Computed values

| Formula | Space group | Functional | Result |
|---|---|---|---|
| Fe2Ti3W(PO4)6 | P1 | r2SCAN+U | elastic modulus c45 -7.0 GPa; elastic modulus c46 0.2 GPa; elastic modulus c56 -3.1 GPa |
| SrCuScTe2Se | Cmcm | r2SCAN+rVV10 | elastic modulus c11 105 GPa; elastic modulus c12 34.0 GPa; elastic modulus c13 25.7 GPa; elastic modulus c22 81.8 GPa; elastic modulus c23 33.6 GPa; elastic modulus c33 106 GPa |
| Y5AgTe4 (yttrium silver telluride) | I4/m | r2SCAN+rVV10 | elastic modulus c11 131 GPa; elastic modulus c12 38.3 GPa; elastic modulus c13 18.3 GPa; elastic modulus c33 164 GPa; elastic modulus c44 20.9 GPa; elastic modulus c66 35.2 GPa |
| zircon-type cerium(IV) orthosilicate | - | r²SCAN | elastic modulus c11 290 GPa; elastic modulus c12 50.9 GPa; elastic modulus c13 124 GPa; elastic modulus c33 372 GPa; elastic modulus c44 65.9 GPa; elastic modulus c66 19.5 GPa |
| RbCO2N5 | Cc | r²SCAN | elastic modulus c11 29.6 GPa; elastic modulus c12 12.8 GPa; elastic modulus c13 10.5 GPa; elastic modulus c22 21.2 GPa; elastic modulus c23 11.7 GPa; elastic modulus c33 19.4 GPa |
| intermetallic Sc3Ag2Ga4 | C2/m | r²SCAN | elastic modulus c44 53.0 GPa; elastic modulus c55 48.8 GPa; elastic modulus c66 58.1 GPa; elastic modulus c15 -18.3 GPa; elastic modulus c25 -4.5 GPa; elastic modulus c35 -16.2 GPa |
| SrRh2Ga3 | Cmcm | r²SCAN | elastic modulus c11 127 GPa; elastic modulus c12 85.0 GPa; elastic modulus c13 49.2 GPa; elastic modulus c22 160 GPa; elastic modulus c23 80.8 GPa; elastic modulus c33 222 GPa |
| Ba2CeCu2Te5 (barium cerium copper telluride) | C2/m | r2SCAN+rVV10 | elastic modulus c11 51.7 GPa; elastic modulus c12 34.2 GPa; elastic modulus c13 30.5 GPa; elastic modulus c22 78.5 GPa; elastic modulus c23 18.0 GPa; elastic modulus c33 63.3 GPa |
| intermetallic VRh6Sn | P4/mmm | r²SCAN | elastic modulus c11 371 GPa; elastic modulus c12 192 GPa; elastic modulus c13 183 GPa; elastic modulus c33 353 GPa; elastic modulus c44 139 GPa; elastic modulus c66 170 GPa |
| Na2MnGeF6 | R3 | r2SCAN+U | elastic modulus c11 85.4 GPa; elastic modulus c12 51.4 GPa; elastic modulus c13 41.6 GPa; elastic modulus c33 48.6 GPa; elastic modulus c44 17.5 GPa; elastic modulus c14 -7.1 GPa |
| intermetallic La5Ni2Zn | I4/mcm | r²SCAN | elastic modulus c11 47.5 GPa; elastic modulus c12 46.0 GPa; elastic modulus c13 30.1 GPa; elastic modulus c33 55.0 GPa; elastic modulus c44 10.7 GPa; elastic modulus c66 9.0 GPa |
| Zr2Te (zirconium telluride) | C2/m | r2SCAN+rVV10 | elastic modulus c44 50.0 GPa; elastic modulus c55 30.2 GPa; elastic modulus c66 53.8 GPa; elastic modulus c15 -11.1 GPa; elastic modulus c25 1.4 GPa; elastic modulus c35 -3.8 GPa |
| Ag2AsPSe4 | P1 | r2SCAN+rVV10 | elastic modulus c24 4.5 GPa; elastic modulus c25 2.8 GPa; elastic modulus c26 -1.7 GPa; elastic modulus c34 0.0 GPa; elastic modulus c35 -0.3 GPa; elastic modulus c36 -4.2 GPa |
| BaCa6O(PO4)4 | R-3m | r²SCAN | elastic modulus c11 176 GPa; elastic modulus c12 74.2 GPa; elastic modulus c13 58.1 GPa; elastic modulus c33 162 GPa; elastic modulus c44 52.3 GPa; elastic modulus c14 -14.2 GPa |
| Cs2SiTe4 | C2/m | r2SCAN+rVV10 | elastic modulus c46 -1.5 GPa |
| Cr2TiS4 (chromium titanium sulfide) | Cm | r²SCAN | elastic modulus c11 115 GPa; elastic modulus c12 26.9 GPa; elastic modulus c13 45.2 GPa; elastic modulus c22 164 GPa; elastic modulus c23 44.2 GPa; elastic modulus c33 140 GPa |